Computed values

## NbPd2Pt2 (C2/m, monoclinic)
r2SCAN results
bulk modulus: 235 GPa

## Ba3Ho4O9 (R32, rhombohedral)
r2SCAN results
remark: signs depend on the cell's orientation
piezoelectric stress coefficient (e11): -0.05 C/m²
piezoelectric stress coefficient (e14): 0.18 C/m²

## Cs2KFeF6 double perovskite
r2SCAN+U results
formation energy: -2.98 eV/atom

## wurtz-stannite Cu2HgSiS4, Cu monovacancy
HSE06 results
transition level above valence band (0/-1): 0.07 eV
transition level below conduction band (0/-1): 1.57 eV

## (001) HfTe3 surface (P2_1/m, monoclinic)
vdW-DF-cx results
work function: 4.96 eV

## CsNaCeS3 (P2_1/m, monoclinic)
r2SCAN+rVV10 results
distance to the next valence band: 0.01 eV

## Sc3Pd4Ge2Si2 (Immm, orthorhombic)
r2SCAN results
shear modulus: 72.9 GPa
Young's modulus: 186 GPa
Poisson ratio: 0.28
density: 6.95 g/cm³
hydrostatic bulk modulus: 141 GPa
universal anisotropy index: 0.09

## Hf4RhIr2 (R-3m, rhombohedral)
r2SCAN results
volume: 19.1 Å³/atom